- calcium magnesium bismuth arsenide (CaMg₂BiAs) (space group P3m1), evaluated at temperature T = 600 K: r²SCAN+rVV10 heat-carrier mean free path (median) 22 nm, median group speed of heat-conducting phonon modes 2.1 km/s, median phonon lifetime (heat-carrying modes) 11 ps
- cesium magnesium gold sulfide (CsMgAuS₂) (space group Cmme): hybrid DFT (HSE06) calculated energy band gap 2.90 eV
- C₂₄H₁₈CuN₂O₈ (space group P1̄): r²SCAN+rVV10 convex hull distance ΔE_hull 224 meV atom⁻¹, E_coh 5.27 eV/atom, crystal density 1.61 g/cc
- K₂AgCr₂O₈·2H₂O (space group P1̄): DFT (r2SCAN) calculated minimum direct band gap 0.98 eV